Calculated properties

r²SCAN+DMFT at 600 K with a fixed double counting run on hexagonal Ga₃Co₂Th (space group P6/mmm), double counting: fixed, kelvin: 600, wavelength: 633 finished: paramagnet's gap in DMFT's optics = 0.0 eV, reflectance at 633 nm by DMFT = 53 %, absorption coefficient at 633 nm by DMFT = 61.3 per μm, weight of the conductivity under 0.5 eV by DMFT, as a share of the bands' = 92 %, solar absorptance of a metal's flat surface by DMFT = 43 %, daylight transmittance of a metal's 10 nm film by DMFT = 27 %